Calculated properties

formula & symmetry & case & theory & result \\
\hline
GaPt$_4$Si$_3$Sr$_2$ & P$\bar{4}$m2 & - & DFT (r2SCAN) & rigidity modulus 36.4 GPa; elastic modulus 99.5 GPa; Poisson's ratio 0.37; calculated density 9.89 g/cm³; bulk modulus (K) 124 GPa; universal anisotropic index 1.8 \\
AsFeMn & P$\bar{6}$2m & - & DFT (r2SCAN) & calculated density 7.27 g/cm³; energy relative to competing phases 89 meV atom⁻¹; cohesion energy 3.79 eV per atom; electronic density of states at the Fermi level N(E$_F$) 0.40 per eV per atom \\
C$_6$H$_3$Cl$_3$ & C2/c & P = 1 GPa & r2SCAN+rVV10 & m$_e$* 2.83 m_e \\
NbRh$_3$ & P6$_3$/mmc & - & DFT (r2SCAN) & average energy of a set of vacancies 2.59 eV \\
Cl$_6$Fr$_2$GaIn & Fm$\bar{3}$m & - & r2SCAN+rVV10 & mean atoms-in-molecules (AIM) basin volume for Fr 42.5 Å³; mean atoms-in-molecules (AIM) basin volume for In 13.7 Å³; mean atoms-in-molecules (AIM) basin volume for Ga 19.9 Å³; mean atoms-in-molecules (AIM) basin volume for Cl 31.6 Å³ \\
B$_2$Ru$_5$SiW$_2$ & P4/mbm & - & DFT (r2SCAN) & Re ε$_r$ at 633 nm wavelength 15; imaginary dielectric function ε$_2$(633 nm) 29 \\
RhGe2 & I4/mcm & - & DFT (r2SCAN) & color coordinate L* 77; a* value 2; CIELAB b* 4; C* 5 \\
Mg$_{10}$Sb$_2$Te$_7$ & C2 & (10$\bar{2}$) face & r2SCAN+rVV10 & specific surface energy 0.5 J/m2 \\
Li2Ca2Ta3O10 & I4/mmm & - & DFT (r2SCAN) & shortest Ta–O bond length 1.88 Å; shortest Li–O bond length 2.06 Å; shortest Ca–O bond length 2.52 Å \\
GaNaTe2 & Pna2_1 & - & r2SCANh & calculated energy gap 2.5 eV \\
La$_8$Pd$_5$Rh & I$\bar{4}$ & - & DFT (r2SCAN) & E$_f$ -0.7 eV per atom \\
CuKSe$_4$U & P2$_1$/m & - & r2SCAN+rVV10 & calculated SOC-corrected band gap 0.00 eV \\
Ga$_2$GeN$_4$Zn & I$\bar{4}$2m & substitutional antimony on the germanium site, in equilibrium with the host's decomposition products & r2SCAN with HSE06 band edges & defect formation energy at the valence band maximum (q = +1) 0.48 eV; defect formation energy at the valence band maximum (q = 0) 3.45 eV \\
CoHf$_2$Zn & P4/mmm & - & DFT (r2SCAN) & rigidity modulus 61.4 GPa; elastic modulus 160 GPa; Poisson's ratio 0.30; calculated density 11.9 g/cm³; bulk modulus (K) 135 GPa; universal anisotropic index 0.49 \\
AgCuIn$_2$Se$_2$Te$_2$ & C2 & - & HSE06+SOC & Seebeck coefficient at zero doping and T = 600 K -391 uV/K; Seebeck coefficient at zero doping and T = 900 K -266 uV/K \\
AgF$_4$Li & C2/c & - & DFT (r2SCAN) & electric field gradient V$_{zz}$ at Li -0.043 ×10²¹ V/m²; asymmetry parameter η of the Li EFG tensor 0.87; magnitude of the Li quadrupole coupling constant 0.041 MHz; highest Li NQR frequency 0.023 MHz; electric field gradient V$_{zz}$ at Ag -22.7 ×10²¹ V/m²; asymmetry parameter η of the Ag EFG tensor 0.15 \\